{"formula": "CrFeB", "sg": "P-62m, no. 189", "xc": "r2SCAN meta-GGA", "energy above the hull (EAH) [meV atom⁻¹]": 135, "E_coh per atom [eV per atom]": 4.93, "electronic DOS g(E_F) [per eV per atom]": 0.50, "bare Sommerfeld coefficient [mJ/(mol K²)]": 3.51, "mass density [g cm⁻³]": 7.21}
{"formula": "Mo5FeRh6", "sg": "Immm", "xc": "r2SCAN meta-GGA", "energy above the hull (EAH) [meV atom⁻¹]": 49, "E_coh per atom [eV per atom]": 5.61, "electronic DOS g(E_F) [per eV per atom]": 0.59, "bare Sommerfeld coefficient [mJ/(mol K²)]": 16.7, "mass density [g cm⁻³]": 11.18}
{"formula": "CoNi5Zn4", "sg": "P4/mmm", "xc": "r2SCAN meta-GGA", "energy above the hull (EAH) [meV atom⁻¹]": 28, "E_coh per atom [eV per atom]": 3.57, "electronic DOS g(E_F) [per eV per atom]": 0.43, "bare Sommerfeld coefficient [mJ/(mol K²)]": 10.1, "mass density [g cm⁻³]": 8.94}
{"formula": "Cr2Al", "sg": "P-3m1, no. 164", "xc": "r2SCAN meta-GGA", "energy above the hull (EAH) [meV atom⁻¹]": 8, "E_coh per atom [eV per atom]": 3.68, "electronic DOS g(E_F) [per eV per atom]": 0.04, "bare Sommerfeld coefficient [mJ/(mol K²)]": 0.30, "mass density [g cm⁻³]": 5.39, "experimental value": "Cr2Al (I4/mmm): density 5.633 g/cm³ (X-ray)"}